DFT results

| Compound | Space group | Theory | Superconducting gap Δ [meV] | London magnetic penetration depth [nm] | SC coherence length (ξ) [nm] | Sommerfeld constant γ including the electron-phonon factor (1 + λ) [mJ/(K² mol of formula units)] | Density of states at the Fermi level for both spins [per eV per atom] | Drude plasma energy [eV] |
|---|---|---|---|---|---|---|---|---|
| barium palladium platinum antimonide (BaPdPtSb2) | I4/mmm, #139 | PBEsol+SOC | 0.099 | 78 | 670 | 6.9 | 0.39 | 3.1 |
| CaLaSn2 | Amm2 | r2SCAN meta-GGA | 0.087 | 97 | 530 | 9.6 | 0.70 | 2.5 |